First-principles data

amorphous Ni50W50; r²SCAN (remark: a learned potential made the glass; not converged); thermoelectric power (TEP) at 300 K 2.0 uV/K
BaAs2P (space group C2/m); r²SCAN; calculated energy gap 0.00 eV
CaAlAtO6 (space group P-31c); r²SCAN; hole effective mass mh* in the (001) plane 11 m₀; hole effective mass along c 5.5 m₀
Sc4Rh3Pd (space group R-3m); r²SCAN; resistivity–mean free path product along the worst axis 11.4 ×10⁻¹⁶ Ω m²
RbBaNbS4 (space group P2_1/m); r2SCAN+rVV10 shifted to the HSE06 gap; RI (long-wavelength limit) 2.18; electronic dielectric constant 4.77; RI at 589 nm 2.32; zero-frequency electronic birefringence Δn(0) 0.075; refractive-index anisotropy at 589 nm 0.092; Abbe number 11
Mg3Rh2IrIn3 (space group P-62m); r²SCAN; DOS at the Fermi level (SOC included) 0.44 per eV per atom
BaMnIrO6 (space group P-31c); r²SCAN; volume per atom 14.4 Å³/atom
Zr6RuTe2 (space group P-62m); r²SCAN; real part of the relative permittivity at 633 nm 2.3; Im(ε) at 633 nm 23